Cu2MoS4 in P-42m was studied in r²SCAN+rVV10, where its monolayer electron affinity equals 4.54 eV, its geometric thickness of one layer (without vdW radii) equals 2.58 Å, its monolayer strain on release from the crystal equals 0.0 %, its interlayer spacing in the crystal equals 5.17 Å and its distance of closest approach between atoms of different layers equals 3.65 Å.